Computed values

Formula	Symmetry	Case	Functional	Result
hexagonal Li₃P	-	+1.5% biaxial strain in the (11-20) plane, other dimensions held	PBE	mh* (harmonic average over directions) 0.600 m0; strain energy Es 2.055 meV atom⁻¹; average in-plane stress (σxx + σyy)/2 (tensile > 0) 1.447 GPa
RbBiF4	P4/mmm	-	PBE	total magnetic moment per atom 0.00 μB/atom
RbLiBeF₄	P6₃	-	r²SCAN+rVV10	total magnetic moment per atom 0.00 μB/atom
LiHg₃	P6₃/mmc	-	PBEsol with the coupling to phonons	linear specific heat coefficient 4.56 mJ/(mol K²)